PBEsol+U+V (each end's U and V by linear response) gives F2 Na1 O4 S1 V1 [#56] (element: Na) a PBEsol+U+V mean deinsertion voltage from the starting composition to the Na-free host of 5.22 V.